First-principles data

[r2SCAN meta-GGA] ScTiPt2 (P4/mmm): unit cell volume (8 atoms) = 134.7 Å³, volume per atom = 16.84 Å³